First-principles data

WTaS4 in P-3m1
functional: PBE+D3(BJ)
cell volume: 217.4 Å³
number of atoms in the cell: 12
volume per atom: 18.12 Å³

zincblende indium monoarsenide in F-43m, No. 216
functional: PBE+D3(BJ)+SOC
cell volume: 232.8 Å³
number of atoms in the cell: 8
volume per atom: 29.10 Å³

MnMoSe3Te in Pm, No. 6
functional: rev-vdW-DF2
volume of the conventional unit cell (6 atoms): 127.2 Å³
volume per atom: 21.20 Å³

Ti2RhPtSi2 in P-6m2
functional: SevenNet-l3i5 (machine-learned potential)
remark: doubtful: it relaxed to a cell whose proportions differ from the given one's by over 8%
cell volume V: 88.44 Å³
number of formula units Z: 1

NbTiAl10 in P312
functional: GGA-PBEsol
unit-cell volume (Z = 1): 192.0 Å³

EuAuBi in P6_3/mmc, No. 194
functional: GGA-PBEsol
volume of the conventional unit cell: 159.8 Å³
number of formula units Z: 2

Ti3Zn2B5 in Cmcm, No. 63
functional: GGA-PBE
conventional cell volume: 407.6 Å³
number of atoms in the cell: 40

CsK2PtO2 in Pnnm, No. 58
functional: r2SCAN+rVV10
unit cell volume: 283.0 Å³
number of atoms in the cell: 12

RhPt in R-3m, No. 166
functional: PET-MAD-S 1.6 (machine-learned potential)
cell volume (hexagonal axes): 87.35 Å³
number of formula units Z: 3

MgLa2HfO6 in R3, No. 146
functional: GGA-PBEsol
unit cell volume (hexagonal axes, Z = 3): 388.3 Å³

Sr4Cd3AgIn4 in Pm, No. 6
functional: GGA-PBEsol
unit cell volume: 332.6 Å³
number of atoms in the cell: 12

NbAg in Pm-3m, No. 221
functional: PBE+rVV10L
volume of the unit cell: 35.73 Å³
number of atoms in the cell: 2

Ga2Al2P3As in P3m1
functional: GFN1-xTB (tight binding)
volume of the conventional unit cell: 176.7 Å³
number of atoms in the cell: 8

GdY3Ni4Sb4 in P-43m, No. 215
functional: GGA-PBEsol
cell volume (Z = 1): 247.8 Å³

Na2MnZnBi2 in P-4m2, No. 115
functional: GGA-PBE
conventional cell volume: 157.6 Å³
number of atoms in the cell: 6
volume per atom: 26.27 Å³

mercury(II) sulfate in Pmn2_1, No. 31
functional: GGA-PBEsol
cell volume V: 154.1 Å³
number of atoms in the cell: 12
volume per atom: 12.84 Å³

perovskite YRuO3
functional: GGA-PBEsol
unit cell volume (20 atoms): 223.2 Å³
volume per atom: 11.16 Å³

ZnGaAsS in R3m, No. 160
functional: GGA-PBEsol
unit cell volume (hexagonal axes, Z = 3): 252.4 Å³
volume per atom: 21.03 Å³

ScPt2Sn2 in P-3m1, No. 164
functional: r²SCAN
unit cell volume: 104.6 Å³
number of atoms in the cell: 5

U2V2O9(SeO4)2 in P-1, No. 2
functional: r2SCAN+rVV10
volume of the conventional unit cell (46 atoms): 708.4 Å³

Sn4SiS4Se6 in P3m1
functional: r2SCAN+D3(BJ)
volume of the conventional unit cell (15 atoms): 359.4 Å³
volume per atom: 23.96 Å³

MgAu5Ag2 in I4/mmm
functional: r²SCAN
volume of the unit cell (16 atoms): 277.1 Å³
volume per atom: 17.32 Å³

Ba2CN2I2 in C2/m, No. 12
functional: PET-OMAD-S (machine-learned potential)
volume of the conventional unit cell (Z = 2): 404.1 Å³

In2Al3P4As in R3m, No. 160
functional: DFT-LDA
unit cell volume (hexagonal axes): 677.2 Å³
number of formula units Z: 3

Ag2LiRhH6 in P-3m1, No. 164
functional: r²SCAN
unit cell volume: 120.5 Å³
number of formula units Z: 1

lithium tetrahydridoborate in F-43m, No. 216
functional: r2SCAN+rVV10
unit-cell volume (24 atoms): 195.4 Å³
volume per atom: 8.140 Å³

Ti5Ge in Cmmm, No. 65
functional: PET-OMAD-S (machine-learned potential)
cell volume V: 190.8 Å³
number of atoms in the cell: 12

NbRhCoCu in F-43m
functional: GGA-PBEsol
cell volume V (Z = 4): 209.6 Å³

MgCd2ZnTe4 in Cm, No. 8
functional: GGA-PBE
cell volume: 545.0 Å³
number of formula units Z: 2

SnSi5Ge6 in Pmm2
functional: GFN1-xTB (tight binding)
unit-cell volume: 285.4 Å³
number of formula units Z: 1
volume per atom: 23.78 Å³

HfSiC2 in R3m, No. 160
functional: r²SCAN
conventional cell volume (hexagonal axes, Z = 3): 157.2 Å³

MgHg5Se3Te3 in P3m1, No. 156
functional: PET-OMat-S (machine-learned potential)
unit cell volume (12 atoms): 398.7 Å³
volume per atom: 33.23 Å³